Calculated properties

compound  symmetry  method  result
hexagonal CP<sub>2</sub>Sc<sub>2</sub>Zn<sub>2</sub>  P-6m2, hexagonal  DFT (PBE)  conventional cell volume 120.2 Å³; number of atoms in the cell 7
monoclinic MnS<sub>4</sub>Sn  P2/m, monoclinic  rVV10  cell volume 124.2 Å³; number of formula units Z 1